Simulation summary

Task: estimate the r2SCAN meta-GGA result for 121Sb Mössbauer spectroscopy of ScPd8Sb2 (No. 12).
Answer: isomer shift (IS) at the Sb site relative to InSb 0.95 mm/s, quadrupole coupling eQV_zz at the Sb site 3.79 mm/s, principal EFG component V_zz at the Sb site -8.65 ×10²¹ V/m² and η_Q(Sb) 0.48

Task: estimate the r2SCAN meta-GGA result for 121Sb Mössbauer spectroscopy of silver hexafluoroantimonate(V) (No. 206).
Answer: isomer shift (IS) at the Sb site relative to InSb 9.72 mm/s, quadrupole coupling eQV_zz at the Sb site 0.28 mm/s, principal EFG component V_zz at the Sb site -0.64 ×10²¹ V/m² and η_Q(Sb) 0.00

Q: What does r2SCAN+rVV10 give for 121Sb Mössbauer spectroscopy of Rb4PdSbCl12 (No. 123)?
A: The isomer shift (IS) at the Sb site relative to InSb is -2.89 mm/s, the quadrupole coupling eQV_zz at the Sb site is -0.48 mm/s, the principal EFG component V_zz at the Sb site is 1.08 ×10²¹ V/m² and the η_Q(Sb) is 0.00.

Q: What does r2SCAN meta-GGA give for 121Sb Mössbauer spectroscopy of Hf3CSb (No. 63)?
A: The isomer shift (IS) at the Sb site relative to InSb is 2.27 mm/s, the quadrupole coupling eQV_zz at the Sb site is 2.89 mm/s, the principal EFG component V_zz at the Sb site is -6.58 ×10²¹ V/m² and the η_Q(Sb) is 0.82.

Q: What does r2SCAN meta-GGA give for 121Sb Mössbauer spectroscopy of Pd6CuSb (No. 123)?
A: The isomer shift (IS) at the Sb site relative to InSb is 0.91 mm/s, the quadrupole coupling eQV_zz at the Sb site is 0.96 mm/s, the principal EFG component V_zz at the Sb site is -2.20 ×10²¹ V/m² and the η_Q(Sb) is 0.00.

Q: What does r2SCAN+rVV10 give for 121Sb Mössbauer spectroscopy of Fr5CuSb2 (No. 166)?
A: The isomer shift (IS) at the Sb site relative to InSb is 0.89 mm/s, the quadrupole coupling eQV_zz at the Sb site is -0.06 mm/s, the principal EFG component V_zz at the Sb site is 0.133 ×10²¹ V/m² and the η_Q(Sb) is 0.00.

Task: estimate the r2SCAN meta-GGA result for 121Sb Mössbauer spectroscopy of Ca2Rh2Sb (No. 15).
Answer: isomer shift (IS) at the Sb site relative to InSb 1.72 mm/s, quadrupole coupling eQV_zz at the Sb site 2.95 mm/s, principal EFG component V_zz at the Sb site -6.72 ×10²¹ V/m² and η_Q(Sb) 0.55

Q: What does r2SCAN+rVV10 give for 121Sb Mössbauer spectroscopy of LiSbPo2 (No. 15)?
A: The isomer shift (IS) at the Sb site relative to InSb is -4.51 mm/s, the quadrupole coupling eQV_zz at the Sb site is -4.33 mm/s, the principal EFG component V_zz at the Sb site is 9.89 ×10²¹ V/m² and the η_Q(Sb) is 0.41.

Task: estimate the r2SCAN meta-GGA result for 121Sb Mössbauer spectroscopy of MnSbO4 (No. 60).
Answer: isomer shift (IS) at the Sb site relative to InSb 7.97 mm/s, quadrupole coupling eQV_zz at the Sb site 4.13 mm/s, principal EFG component V_zz at the Sb site -9.43 ×10²¹ V/m² and η_Q(Sb) 0.10

Q: What does r2SCAN meta-GGA give for 121Sb Mössbauer spectroscopy of CaPd9Sb2 (No. 123)?
A: The isomer shift (IS) at the Sb site relative to InSb is 0.47 mm/s, the quadrupole coupling eQV_zz at the Sb site is 0.51 mm/s, the principal EFG component V_zz at the Sb site is -1.17 ×10²¹ V/m² and the η_Q(Sb) is 0.00.

Task: estimate the r2SCAN meta-GGA result for 121Sb Mössbauer spectroscopy of La10Ga3Sb3 (No. 189).
Answer: isomer shift (IS) at the Sb site relative to InSb 1.26 mm/s, quadrupole coupling eQV_zz at the Sb site -3.33 mm/s, principal EFG component V_zz at the Sb site 7.59 ×10²¹ V/m² and η_Q(Sb) 0.31